Simulation summary

Calculations on the Sn–O complex (Sn_C–O_C) in diamond (carbon) with r2SCAN meta-GGA yield a lowest calculated energy vs. the NN pair (charge +2, separation 2.52 Å) of 2.46 eV, a lowest calculated energy vs. the NN pair (charge +2, separation 2.95 Å) of 2.21 eV and a lowest calculated energy vs. the NN pair (charge +2, separation 3.56 Å) of 2.83 eV.

Calculations on the Si–Ga complex (Si_Ge–Ga_Ge) in rutile germanium dioxide with r2SCAN meta-GGA yield a lowest calculated energy vs. the NN pair (charge -1, separation 4.41 Å) of 0.04 eV.

With r2SCAN meta-GGA, we obtain for W on Hf's site next to a vacancy of O in monoclinic HfO2 (P21/c) a lowest calculated energy vs. the NN pair (charge +4, separation 3.57 Å) of -0.06 eV, a lowest calculated energy vs. the NN pair (charge +4, separation 3.73 Å) of -0.12 eV, a lowest calculated energy vs. the NN pair (charge +4, separation 3.92 Å) of -0.01 eV, a lowest calculated energy vs. the NN pair (charge +4, separation 4.28 Å) of -0.20 eV, a lowest calculated energy vs. the NN pair (charge +4, separation 4.52 Å) of -0.13 eV and a lowest calculated energy vs. the NN pair (charge +4, separation 4.77 Å) of -0.17 eV.